{"formula": "ScSbSe", "sg": "P4/nmm", "case": "+4.5% uniaxial strain along [001]", "xc": "r2SCAN+SOC", "remark": "doubtful", "E_strain [meV atom⁻¹]": 13.81}
{"formula": "Sr12RhPd6", "sg": "R-3", "xc": "r2SCAN", "number of electrons in occupied 4d states per Rh atom": 9.2, "mean energy of the filled rhodium 4d states measured from the Fermi level [eV]": -1.55, "number of electrons in occupied 4d states per Pd atom": 9.8, "mean energy of the filled palladium 4d states measured from the Fermi level [eV]": -2.52}
{"formula": "Rb3NaAg2H6", "sg": "P-3m1", "xc": "r2SCAN", "effective mass of conduction electrons within the a–b plane [m_e]": 0.80, "electron m* (∥ c) [m_e]": 2.4}
{"formula": "CsK2Mn(PO4)2", "sg": "C2/m", "xc": "r2SCAN+U shifted to the HSE06 gap", "static index of refraction (electronic only)": 1.73, "ion-clamped dielectric constant": 3.00, "index of refraction n for 589 nm light": 1.77, "long-wavelength refractive-index anisotropy": 0.131, "Δn at 589 nm": 0.175, "Abbe number": 19}
{"formula": "Ti3NiIr2In2Al", "sg": "Amm2", "xc": "r2SCAN", "closest Ni–Al contact distance [angstrom]": 2.36, "closest Ni–In contact distance [angstrom]": 2.57, "closest Ir–Al contact distance [angstrom]": 2.61, "closest Ti–Ir contact distance [angstrom]": 2.65}
{"formula": "NaBS2O8", "sg": "P2/c", "xc": "r2SCAN", "E_form [eV/atom]": -1.8}
{"formula": "SrI2-type CaCl2", "xc": "r2SCAN shifted to the HSE06 gap", "static index of refraction (electronic only)": 1.72, "ion-clamped dielectric constant": 2.97, "index of refraction n for 589 nm light": 1.75, "long-wavelength refractive-index anisotropy": 0.005, "Δn at 589 nm": 0.005, "Abbe number": 47, "measured": "CaCl2 (Pnnm): refractive index = 1.52 (at 589 nm, 298 K)"}
{"formula": "CoNiGe2Si2", "sg": "R3m", "xc": "PBEsol", "E_form [eV/atom]": -0.4}
{"formula": "Pt4B", "sg": "I41/amd", "xc": "r2SCAN", "volume-specific absorption cross-section σ_abs/V of a small sphere in H₂O (400–700 nm) [μm²/μm³]": 20, "volume-specific absorption cross-section σ_abs/V of a small sphere in H₂O (700–1350 nm) [μm²/μm³]": 4.4}
{"formula": "delta2-MoN", "xc": "r2SCAN", "ε2 at 3 eV excluding the intraband (Drude) term": 18, "ε2 at 5 eV excluding the intraband (Drude) term": 8.4}
{"formula": "CaZnSi2O6 clinopyroxene", "xc": "r2SCAN", "total (electronic + ionic) dielectric constant": 9}
{"formula": "Cu2GeS3", "sg": "Cmc21", "case": "at 300 K", "xc": "r2SCAN", "wavenumber below which modes carry 50% of the heat in a polycrystal with 100 nm grains [cm-1]": 51, "wavenumber below which modes carry 90% of the heat in a polycrystal with 100 nm grains [cm-1]": 99}
{"formula": "RbZn4(BO3)3", "sg": "P2/c", "case": "(101) slab, outermost layer 2 O, subsurface Zn and B, from the bulk band edges", "xc": "r2SCAN", "E_vac − E_CBM [eV]": 3.3}
{"formula": "PaSe5", "sg": "Cmcm", "xc": "r2SCAN+rVV10", "energy width ΔE of the hyperbolic window [eV]": 0.26, "mean imaginary part of the interband dielectric function from 800 to 2500 nm": 5.5}
{"formula": "UCuPN", "sg": "P4/nmm", "xc": "r2SCAN", "μ_U [Bohr magnetons]": 1.06, "μ_Cu [Bohr magnetons]": -0.05, "μ_P [Bohr magnetons]": -0.09, "μ_N [Bohr magnetons]": -0.13}
{"formula": "Pd3Ge", "sg": "Cmcm", "xc": "r2SCAN", "L* value": 79, "CIELAB a* (+ red, − green)": 1, "CIELAB b*": 6, "C*ab": 6}